Computed values

| Formula | Symmetry | Case | Theory | Adsorption energy of CO by HSE06 [eV] |
|---|---|---|---|---|
| I9 Re2 W1(100) surface | P2_1/m | slab: large | the study of adsorption in HSE06 (starting from r2SCAN+rVV10's structures) | -0.34 |